MgFeF5 [P21/c, no. 14] by r2SCAN+U -> volume per atom 12.2 Å3/atom
AgCu2Sn2 [P-6m2, no. 187] by PBEsol -> volume per atom 19.0 Å3/atom
PdAl [P213, no. 198], (001) biaxial strain, ε = +1% by optB88-vdW -> volume per atom 15.0 Å3/atom
Fe3Ni2Cu3 [P4/mmm, no. 123] by r²SCAN -> volume per atom 11.4 Å3/atom
LiTl2CuSiTe4 [Ima2, no. 46] by r2SCAN+rVV10 -> volume per atom 29.2 Å3/atom
TiTa3Si2 [Fmm2, no. 42] by r2SCAN+SOC -> volume per atom 15.8 Å3/atom
CaLaPdGe2 [C2/m, no. 12] by r²SCAN -> volume per atom 23.7 Å3/atom
H2SeO3 [P212121, no. 19] by r2SCAN+rVV10 -> volume per atom 10.9 Å3/atom